* amorphous arsenic-antimony-tellurium (32 at.% As, 31 at.% Sb and 37 at.% Te): r2SCAN+rVV10 (remark: a learned potential made the glass) density 5.665 g/cm³, Young's modulus 23.557 GPa, mean coordination 2.751, mean bond length 2.745 Å, formation energy 0.068 eV/atom
* CuGaAlPN4 (Pc): DFT-r2SCAN density 5.00 g/cm³, energy above competing phases 1 meV/atom, cohesive energy 4.85 eV/atom
* V5Cr (Cmmm): DFT-r2SCAN density 6.51 g/cm³
* Rb2Zn2O3 (C2/m): DFT-r2SCAN density 5.03 g/cm³, energy above competing phases 13 meV/atom
* amorphous Ge26S37Se37: a learned potential density 3.113 g/cm³, number density 31.266 atoms/nm³, mean coordination 2.527
* Mo9O23F8 (Cm): r2SCAN+U+rVV10 density 4.30 g/cm³, energy above competing phases 7 meV/atom
* ErMgPd (P-62m): DFT-r2SCAN density 7.86 g/cm³, energy above competing phases -16 meV/atom, states at Fermi level 0.73 per eV per atom
* SnMoSe5 (Pca21): r2SCAN+rVV10 density 5.86 g/cm³, energy above competing phases 78 meV/atom, cohesive energy 3.72 eV/atom